Computed values

GAM predicts that Mg5CdSe6 in C2/m (remark: doubtful: it includes the strain energy of another functional's geometry) has an enthalpy of mixing ΔH_mix from the P3121 end members CdSe and MgSe of 26.82 meV/atom.